DFT results

When C₂₀H₈S₂ (P2₁/c, no. 14) is calculated with r2SCAN+rVV10 shifted to the HSE06 gap, the refractive index n (λ → ∞) is 2.23, the high-frequency dielectric constant is 4.99, the n at 589 nm is 2.58, the optical anisotropy Δn in the long-wavelength limit is 0.454, the birefringence at a wavelength of 589 nm is 0.385 and the optical absorption edge at 1 μm⁻¹ (direct transitions only) is 2.44 eV. When Mn₅TiP₆O₂₄ (P1, no. 1) is calculated with r2SCAN+U, the formation energy relative to the convex hull is 37 meV/atom and the theoretical density is 3.38 g cm⁻³. When a Se vacancy defect (Vac_Se) in InScSe₂ (R3m, no. 160) (site 3a at 0 0 0.6, in the growth that favours it most) is calculated with r2SCAN+rVV10 with HSE06 band edges (remark: further charges may be stable), the formation energy with the Fermi level at midgap is 2.68 eV. We ran r²SCAN on RuMgAs (P-62m, no. 189) and found that its wavelength of the dip in reflectivity is 490 nm and its minimum reflectance of the dip is 40 %.